First-principles data

ZrTi2S2Se4 in P3m1 by r2SCAN+D3(BJ) => enthalpy of formation -1.47 eV per atom
HfZr2N in Cmc21 by DFT (r2SCAN) => net magnetization 0.00 μB/atom
Ni2LaP2 in I4/mmm by DFT (r2SCAN) => electric field gradient V_zz at La 0.35 ×10²¹ V/m², EFG asymmetry parameter η at the La site 0.00, modulus of the lanthanum nuclear quadrupole coupling e²Qq/h 1.75 MHz, highest ν_NQR(La) 0.374 MHz, electric field gradient V_zz at Ni 1.70 ×10²¹ V/m², EFG asymmetry parameter η at the Ni site 0.00
Sc2O2S in Fddd by DFT (r2SCAN) => average electron effective mass 1.20 mₑ
PtCoTi2 in P4/mmm by DFT (r2SCAN) => maximum ρλ over the transport axes 33.8 ×10⁻¹⁶ Ω m², transport spin polarisation 3 %
Zn3ReZr4 in P4/mmm by DFT (r2SCAN) => L* value 77, CIELAB a* (+ red, − green) 1, CIELAB yellow-blue coordinate b* -1, chroma C* 1
CaSr2BN3 in P4/mmm by MACE-MPA-0 (machine-learned potential) => wavenumber of the lowest-lying optical phonon at the Brillouin zone centre (negative if imaginary) -29.74 cm^-1
beta-Ga2O3 in C2/m, interstitial H by r2SCAN with HSE06 band edges => E_c − ε(0/1+) 0.03 eV